Computed values

At the HSE level, Ag2GeS3 in Cmc21 shows a volume of the unit cell of 544.8 Å³ and a number of formula units Z of 4.
According to r²SCAN, pyrochlore O₇Pb₂Sb₂ has a volume of the unit cell of 1231 Å³, a number of atoms in the cell of 88 and a volume per atom of 13.99 Å³.
According to r²SCAN, GeO₄Si in P2₁/c has a volume of the unit cell of 102.3 Å³ and a number of formula units Z of 2.
At the HSE level, AsGa₅N₂P₂ in Imm2 shows a volume of the unit cell of 333.4 Å³ and a number of formula units Z of 2.
According to HSE, CaIn₂S₂Te₂ in C2 has a volume of the unit cell of 443.1 Å³ and a number of formula units Z of 2.
At the MS1 level, GaNZr₂ in R-3m shows a volume of the unit cell (hexagonal axes) of 192.5 Å³, a number of atoms in the cell of 12 and a volume per atom of 16.05 Å³.
At the r2SCAN+rVV10 level, GaSnTi₄ in P-6m2 shows a volume of the unit cell (Z = 1) of 102.1 Å³.
According to r²SCAN, GeNa₂S₃ in P2₁/c has a volume of the unit cell of 563.0 Å³ and a number of atoms in the cell of 24.
At the non-SCC DFTB (tight binding) level, high cristobalite (silica) shows a volume of the unit cell of 389.2 Å³ and a number of atoms in the cell of 24.
At the r2SCAN+rVV10 level, CdCl₄Li₂ in Imma shows a volume of the unit cell (Z = 4) of 589.4 Å³ and a volume per atom of 21.05 Å³.
At the vdW-DF-C09 level, HfMoNiTi in P4mm shows a volume of the unit cell of 62.01 Å³ and a number of formula units Z of 1.
According to B3LYP, Ce3Pd3Bi4 in I-43d has a volume of the unit cell (40 atoms) of 1104 Å³.
At the r2SCAN+rVV10 level, CsS₄SmTi in P2₁/m shows a volume of the unit cell of 397.9 Å³ and a number of atoms in the cell of 14.
According to r2SCAN0, BeHf₄O₃₂Sr₂₃ in Cm has a volume of the unit cell of 2047 Å³ and a number of formula units Z of 2.
According to r²SCAN, PdIn in C2/m has a volume of the unit cell (Z = 10) of 373.4 Å³ and a volume per atom of 18.67 Å³.
At the CHGNet 0.3.0 (machine-learned potential) level, Ta4SnC2As in P-6m2 shows a volume of the unit cell of 121.6 Å³ and a number of atoms in the cell of 8.
According to GGA-PBE, MoSi3C4 in P3m1 has a volume of the unit cell of 177.3 Å³ and a number of atoms in the cell of 16.
According to r²SCAN, B₁₁Be₃Na₉O₂₄ in R3 has a volume of the unit cell (hexagonal axes) of 1623 Å³ and a number of formula units Z of 3.
At the r²SCAN level, GeSc₂Se in R-3m shows a volume of the unit cell (hexagonal axes, 12 atoms) of 250.8 Å³ and a volume per atom of 20.90 Å³.
At the GGA-PBEsol level, AgGaTi₂ in Fm-3m shows a volume of the unit cell (Z = 4) of 256.9 Å³.
At the r²SCAN level, LiCu2IO6 in C2/m shows a volume of the unit cell (20 atoms) of 258.4 Å³.
At the r2SCAN+D4 level, BiBr₄Li in C2/m shows a volume of the unit cell of 366.2 Å³ and a number of formula units Z of 2.
At the GFN1-xTB (tight binding) level, As₃Ga₂In in I-4m2 shows a volume of the unit cell (Z = 2) of 294.4 Å³ and a volume per atom of 24.54 Å³.
According to r2SCAN+rVV10, SbTe₂ in C2/m has a volume of the unit cell (Z = 4) of 425.4 Å³ and a volume per atom of 35.45 Å³.